Calculated properties

CsBaVS₄ (space group P2₁/m, no. 11) was studied in r2SCAN+rVV10, where its ΔE_hull equals 10 meV per atom, its cohesive energy E_c equals 4.55 eV atom⁻¹ and its volumetric mass density equals 3.62 g/cm3.
Within r2SCAN, ordered Mg₀.₂Cd₀.₈O (space group I4/mmm, no. 139) is found to have a ΔE_hull of 60 meV per atom, a cohesive energy E_c of 3.56 eV atom⁻¹ and a volumetric mass density of 7.39 g/cm3.
Within r2SCAN+U+rVV10, TlMnPuBr₆ (space group P3̄1c, no. 163) is found to have a ΔE_hull of 57 meV per atom, a volumetric mass density of 5.25 g/cm3 and an energy of formation including the spin-orbit interaction of -1.422 eV atom⁻¹.
Within r2SCAN+rVV10, ordered Hg₀.₅Zn₀.₅Se (space group Pna2₁, no. 33) is found to have a ΔE_hull of 20 meV per atom, a cohesive energy E_c of 2.48 eV atom⁻¹, a volumetric mass density of 6.92 g/cm3 and an energy of formation including the spin-orbit interaction of -0.527 eV atom⁻¹.
Within r2SCAN+rVV10, C₁₄H₁₇N₃O₂ (space group P1̄, no. 2) is found to have a ΔE_hull of 254 meV per atom, a cohesive energy E_c of 4.74 eV atom⁻¹ and a volumetric mass density of 1.27 g/cm3.
Within r2SCAN+rVV10, Sr3CaSe4 (space group Cmmm) is found to have a ΔE_hull of 12 meV per atom, a cohesive energy E_c of 4.72 eV atom⁻¹ and a volumetric mass density of 4.39 g/cm3.
C₇H₈AgN₅O₃ (space group P1̄, no. 2) was studied in r2SCAN+rVV10, where its ΔE_hull equals 370 meV per atom, its cohesive energy E_c equals 4.63 eV atom⁻¹ and its volumetric mass density equals 2.37 g/cm3.
Within r2SCAN, NaPaF₆ (space group Fm3̄m, no. 225) is found to have a ΔE_hull of 38 meV per atom, a cohesive energy E_c of 5.40 eV atom⁻¹, a volumetric mass density of 3.64 g/cm3 and an energy of formation including the spin-orbit interaction of -3.825 eV atom⁻¹.
Cs₄Ca₃PuCl₁₂ (space group Im3̄m, no. 229) was studied in r2SCAN+rVV10, where its ΔE_hull equals 17 meV per atom, its cohesive energy E_c equals 4.05 eV atom⁻¹, its volumetric mass density equals 3.44 g/cm3 and its energy of formation including the spin-orbit interaction equals -2.569 eV atom⁻¹.
K₄Sc₃UTe₈ (space group R3̄m, no. 166) was studied in r2SCAN+rVV10, where its ΔE_hull equals 13 meV per atom, its cohesive energy E_c equals 4.06 eV atom⁻¹, its volumetric mass density equals 4.84 g/cm3 and its energy of formation including the spin-orbit interaction equals -1.399 eV atom⁻¹.
Within r2SCAN, LiPr₂(CN₂)₂F₃ (space group C2/c, no. 15) (remark: 4f levels left out) is found to have a ΔE_hull of 0.0 meV per atom and a volumetric mass density of 4.78 g/cm3.
SnVBr4 (space group P2/m) was studied in r2SCAN+U+rVV10, where its ΔE_hull equals 53 meV per atom, its volumetric mass density equals 4.56 g/cm3 and its energy of formation including the spin-orbit interaction equals -0.959 eV atom⁻¹.
Within r2SCAN, Sr5SiO4Br6 (space group C2/c) is found to have a ΔE_hull of 0.0 meV per atom, a cohesive energy E_c of 4.87 eV atom⁻¹ and a volumetric mass density of 4.36 g/cm3.
Within r2SCAN+U, Sr₆Ni₅O₁₅ (space group R32, no. 155) is found to have a ΔE_hull of 9 meV per atom and a volumetric mass density of 5.46 g/cm3.
BaTiGe2O7 (space group C2) was studied in r2SCAN, where its ΔE_hull equals 111 meV per atom, its cohesive energy E_c equals 5.58 eV atom⁻¹ and its volumetric mass density equals 4.99 g/cm3.
Within r2SCAN+U, Ba₃YMo₂O₉ (space group C2/m, no. 12) is found to have a ΔE_hull of 40 meV per atom and a volumetric mass density of 6.21 g/cm3.
Within r2SCAN, YScSi₂O₇ (space group C2, no. 5) is found to have a ΔE_hull of 0.0 meV per atom, a cohesive energy E_c of 6.87 eV atom⁻¹ and a volumetric mass density of 3.75 g/cm3.
GdSF (space group P4/nmm) was studied in r2SCAN, where its ΔE_hull equals 0.0 meV per atom, its cohesive energy E_c equals 5.93 eV atom⁻¹ and its volumetric mass density equals 6.86 g/cm3. In the lab, GdSF (P4/nmm) shows a density of 6.85 g/cm³ (tetragonal PbFCl type, X-ray density).
Ag₃AuF₆ (space group P2₁/c, no. 14) was studied in r2SCAN, where its ΔE_hull equals 49 meV per atom, its cohesive energy E_c equals 2.92 eV atom⁻¹, its volumetric mass density equals 7.04 g/cm3 and its energy of formation including the spin-orbit interaction equals -1.197 eV atom⁻¹.
K₂FeCl₂F₂ (space group C2/m, no. 12) was studied in r2SCAN+U, where its ΔE_hull equals 0.0 meV per atom and its volumetric mass density equals 2.75 g/cm3.
BaCuSi4O10 (space group P4/ncc) was studied in r2SCAN, where its ΔE_hull equals 4 meV per atom, its cohesive energy E_c equals 6.13 eV atom⁻¹ and its volumetric mass density equals 3.47 g/cm3. In the lab, it shows a density of 3.52 g/cm³ (effenbergerite, X-ray density).
Within r2SCAN+U, SrFeF₅ (space group Cm, no. 8) is found to have a ΔE_hull of 51 meV per atom and a volumetric mass density of 3.81 g/cm3.
Within r2SCAN+U, Li₃MnRhO₆ (space group C2, no. 5) is found to have a ΔE_hull of 76 meV per atom and a volumetric mass density of 4.37 g/cm3.
Within r2SCAN+rVV10, AcIF₂ (space group P3̄m1, no. 164) is found to have a ΔE_hull of 0.0 meV per atom, a cohesive energy E_c of 5.50 eV atom⁻¹, a volumetric mass density of 6.79 g/cm3 and an energy of formation including the spin-orbit interaction of -3.720 eV atom⁻¹.